DFT results

- Ba$_6$HfO$_8$ (space group Fm-3m, #225): PBEsol lowest zone-center optical phonon frequency (negative if imaginary) 20.95 cm-1
- Pd2Pt3Zn2 (space group C2/m): r²SCAN DOS at E$_F$ with SOC 0.49 per eV per atom